Simulation summary

Q: What does r2SCAN give for Pd3Sr2 (#71)?
A: The interband part of Im ε(ω) at a photon energy of 0.5 eV is 46, the interband part of Im ε(ω) at a photon energy of 0.75 eV is 22, the interband part of Im ε(ω) at a photon energy of 1 eV is 19, the interband part of Im ε(ω) at a photon energy of 1.25 eV is 15, the interband part of Im ε(ω) at a photon energy of 1.5 eV is 13 and the interband part of Im ε(ω) at a photon energy of 2 eV is 13.

Q: What does r²SCAN+rVV10 give for Bi2PdLa (#139)?
A: The interband part of Im ε(ω) at a photon energy of 0.5 eV is 75, the interband part of Im ε(ω) at a photon energy of 0.75 eV is 50, the interband part of Im ε(ω) at a photon energy of 1 eV is 29, the interband part of Im ε(ω) at a photon energy of 1.25 eV is 19, the interband part of Im ε(ω) at a photon energy of 1.5 eV is 15 and the interband part of Im ε(ω) at a photon energy of 2 eV is 15.

Q: What does r2SCAN give for VHfBa2S6 (#225)?
A: The interband part of Im ε(ω) at a photon energy of 3 eV is 7.7 and the interband part of Im ε(ω) at a photon energy of 5 eV is 4.5.

Task: estimate the r2SCAN result for Pd3Pt2Zn3 (Immm).
Answer: interband part of Im ε(ω) at a photon energy of 3 eV 10 and interband part of Im ε(ω) at a photon energy of 5 eV 6.0